First-principles data

At the r²SCAN+rVV10 level, MnTe₅ (space group Cmmm) shows a total spin moment of 0.00 μB per formula unit.
At the r²SCAN level, TiTcRuZn (space group F-43m) shows a total spin moment of 0.00 μB per formula unit.
According to r²SCAN, CrMnGaC (space group P-6m2) has a total spin moment of 0.00 μB per formula unit.
According to r²SCAN, CsY4Ni3C9 (space group Pmn21) has a total spin moment of 0.00 μB per formula unit.
At the GGA-PBE level, Be₃CuO₄ (space group Amm2) (remark: another spin order may be lower) shows a total spin moment of 0.99 μB per formula unit.
At the r²SCAN level, MnFe₃PtNi₃ (space group P-4m2) shows a total spin moment of 0.37 μB per formula unit.
At the r²SCAN+rVV10 level, beryllium chloride (space group P4₂/nmc) shows a total spin moment of 0.00 μB per formula unit.
According to r²SCAN+rVV10, Ho₂V₂O₇ pyrochlore (remark: 4f moments left out) has a total spin moment of 2.00 μB per formula unit.
At the r²SCANh level, TlCu2TaS4 (space group Ama2) shows a total spin moment of 0.00 μB per formula unit.
At the r²SCAN level, RbMnO2 (space group P1) shows a total spin moment of 0.00 μB per formula unit.
At the r²SCAN level, Li₅EuPb₂ (space group P4/mmm) shows a total spin moment of 0.00 μB per formula unit.
At the PBEsol+SOC level, MnCo₃Al₂ (space group P4/mmm) (remark: other calculations of this phase find no net moment) shows a total spin moment of 4.18 μB per formula unit.
According to r²SCAN, TaNbIr₅Zn₂ (space group C2/m) has a total spin moment of 0.00 μB per formula unit.
At the r²SCAN+U+rVV10 level, Cu₂CoO₄ (space group Fd-3m) shows a total spin moment of 1.00 μB per formula unit.
At the GGA-PBE level, strontium cobalt tungstate (space group Fm-3m) (remark: another spin order may be lower) shows a total spin moment of 3.0 μB per formula unit.
At the r²SCAN level, CaZn3Ga2 (space group Cmmm) shows a total spin moment of 0.00 μB per formula unit.
According to r²SCAN, platinum dioxide (space group P-31m) has a total spin moment of 0.00 μB per formula unit.
At the HSE level, K₂HgSiTe₄ (space group I-42m) shows a total spin moment of 0.00 μB per formula unit.
According to r²SCAN, LiCaCd₂ (space group Fm-3m) has a total spin moment of 0.00 μB per formula unit.
According to MS-B86bl, Fe₂ZnSi (space group P4/mmm) (remark: another spin order may be lower) has a total spin moment of 1.27 μB per formula unit.
According to r²SCANh, strontium stannate (space group R-3) has a total spin moment of 0.00 μB per formula unit.
According to r²SCAN, HgAu₂S₂ (space group P2₁) has a total spin moment of 0.00 μB per formula unit.
At the r²SCAN level, InGaAsTe (space group R3m) shows a total spin moment of 0.00 μB per formula unit.
At the r²SCAN+U level, alpha-Al2O3 (space group R-3c) shows a total spin moment of 0.00 μB per formula unit.
According to r²SCAN, pyrochlore bismuth pyrotitanate has a total spin moment of 0.00 μB per formula unit.
According to HSEsol, Mg₂GdAg (space group I4/mmm) has a total spin moment of 0.00 μB per formula unit.
At the r²SCAN+rVV10 level, cinnabar-type mercury selenide (space group P3₁21) shows a total spin moment of 0.00 μB per formula unit.
According to r²SCAN, Zr₃VCo₈ (space group R3m) has a total spin moment of 10.77 μB per formula unit.
According to r²SCAN+U, FeAlB2As4O16 (space group I-4) (remark: the magnetic order is undecided) has a total spin moment of 5.00 μB per formula unit.
At the r²SCAN level, ZrRh₄Ir (space group P4/mmm) shows a total spin moment of 0.00 μB per formula unit.
At the r²SCAN level, CrFe2Rh9 (space group P4/mmm) shows a total spin moment of 6.67 μB per formula unit.
According to r²SCAN, Pb₂CdFeO₄ (space group Pmmm) (remark: another spin order may be lower) has a total spin moment of 3.63 μB per formula unit.